First-principles data

Ni$_{2}$Pd$_{3}$Au (P4mm, no. 99) was studied in r2SCAN meta-GGA, where its shear modulus G equals 57 GPa and its E equals 155 GPa.
Sc$_{3}$SiC (Pm$\bar{3}$m, no. 221) was studied in r2SCAN meta-GGA, where its ΔE$_{f}$ equals -0.8 eV atom⁻¹.
Within HSE06 hybrid DFT, PdRh$_{3}$ (P4/mmm, no. 123) is found to have a DOS within ~0.2 eV of E$_{F}$ of 1.049 states/eV per atom and an average band velocity magnitude at E$_{F}$ of 4.566 10⁵ m/s.
YLu$_{5}$Ru$_{4}$Ni$_{2}$ (I4/mmm, no. 139) was studied in HSE06 hybrid DFT, where its ΔE$_{f}$ equals -0.5 eV atom⁻¹.
Within DFT (PBEsol), W4C2SiGe (P-6m2) is found to have a DOS within ~0.2 eV of E$_{F}$ of 0.487 states/eV per atom, a Hill-averaged shear modulus G$_{H}$ of 82.11 GPa, an E$_{Hill}$ of 222.6 GPa, a C$_{11}$ of 341.3 GPa, a C$_{12}$ of 174.9 GPa and a C$_{13}$ of 235.8 GPa.
Within r2SCAN meta-GGA, CuSeO$_{4}$ (C2/c, no. 15) is found to have a magnetic moment of 0.2 μB per atom.
Gd$_{3}$Y$_{5}$O$_{12}$ (P1, no. 1) was studied in r2SCAN and HSE06 (remark: signs depend on the cell's orientation), where its piezoelectric strain tensor component d$_{11}$ equals 0.1 pC/N, its piezoelectric strain tensor component d$_{12}$ equals 0.0 pC/N, its piezoelectric strain tensor component d$_{13}$ equals 0.0 pC/N, its piezoelectric strain tensor component d$_{14}$ equals 0.0 pC/N, its piezoelectric strain tensor component d$_{15}$ equals 0.1 pC/N and its piezoelectric strain tensor component d$_{16}$ equals 0.0 pC/N.
Within r2SCAN+rVV10, Bi$_{2}$TeI (R$\bar{3}$m, no. 166) is found to have a Bader partial charge averaged over Bi sites of 0.46 e, a Bader partial charge averaged over Te sites of -0.46 e and a Bader partial charge averaged over I sites of -0.47 e.
Y$_{2}$O$_{3}$ (Pbcn, no. 60) was studied in HSE06@PBE, where its computed electronic band gap equals 6.2 eV. Experimentally, Y2O3 (Ia-3) has a band gap of 5.7 eV.
Holes in C$_{5}$H$_{4}$Cl$_{2}$Cu$_{3}$N$_{3}$ (P2$_{1}$/m, no. 11) was studied in r2SCAN with spin–orbit coupling (remark: The undoped crystal's own electrons and holes change the coefficient by 10 μV/K or more up to 10¹⁸ per cm³ at 600 K and up to 10²⁰ at 900 K, and the second set's often at heavier doping and lower temperature too. Those values, of which some even have their sign reversed, hang on the gap, and on giving electrons and holes the same relaxation time. r2SCAN usually makes a gap too narrow. HSE06 gives these bands a gap of 2.11 eV; The holes are so heavy that they may hop rather than move in bands, which the calculation assumes), where its Seebeck coefficient α for a doping density of 1e+18/cm³ at 300 K equals 768 μV K⁻¹, its Seebeck coefficient α for a doping density of 1e+19/cm³ at 300 K equals 569 μV K⁻¹, its Seebeck coefficient α for a doping density of 1e+20/cm³ at 300 K equals 371 μV K⁻¹ and its Seebeck coefficient α for a doping density of 1e+21/cm³ at 300 K equals 169 μV K⁻¹.
Electrons in WMo2Se4S2 (P3m1) was studied in HSE06 with spin–orbit coupling, where its Seebeck coefficient α for a doping density of 1e+18/cm³ at 600 K equals -513 μV K⁻¹, its Seebeck coefficient α for a doping density of 1e+19/cm³ at 600 K equals -315 μV K⁻¹, its Seebeck coefficient α for a doping density of 1e+20/cm³ at 600 K equals -126 μV K⁻¹ and its Seebeck coefficient α for a doping density of 1e+21/cm³ at 600 K equals -66 μV K⁻¹.
Within HSE06 hybrid DFT, ZnMn$_{2}$GeO$_{6}$ (R3, no. 146) is found to have a computed smallest direct gap of 1.99 eV.
PtSeTe (P$\bar{3}$m1, no. 164) was studied in r2SCAN+rVV10, where its average volume per atom equals 23 A^3/atom.
Within r2SCAN+rVV10, K$_{2}$CdGeTe$_{4}$ (I$\bar{4}$2m, no. 121) is found to have a ΔE$_{f}$ of -0.7 eV atom⁻¹.
Mn2Al4Si5O18 (Cccm) was studied in r2SCAN+U, where its per-axis rms displacement of Mn atoms from equilibrium at 298 K equals 0.084 Å, its per-axis rms displacement of Al atoms from equilibrium at 298 K equals 0.072 Å, its per-axis rms displacement of Si atoms from equilibrium at 298 K equals 0.067 Å and its per-axis rms displacement of O atoms from equilibrium at 298 K equals 0.095 Å.
TaNbMn$_{2}$ (P4/mmm, no. 123) was studied in HSE06 hybrid DFT (remark: doubtful: it includes the strain energy of another functional's geometry), where its ΔE$_{f}$ equals 0.4 eV atom⁻¹.